DFT results

Boltzmann equation in PET-MAD, on a structure that the potential relaxed and DFT didn't gives YCo3O6 [Cm] (temperature: 300) a share of the lattice thermal conductivity that is tunnelling between modes at 300 K by the Boltzmann equation in a learned potential of 0.68 %, a share of the heat-carrying phonons' scattering that is by four-phonon collisions at 300 K by the Boltzmann equation in a learned potential of 3.1 %, a free path beyond which half of the heat is carried at 300 K by the Boltzmann equation in a learned potential of 47.1 nm, a lattice thermal conductivity along a at 300 K by the Boltzmann equation in a learned potential of 42.73 W/(m K), a lattice thermal conductivity along b at 300 K by the Boltzmann equation in a learned potential of 40.20 W/(m K) and a lattice thermal conductivity along c at 300 K by the Boltzmann equation in a learned potential of 20.32 W/(m K).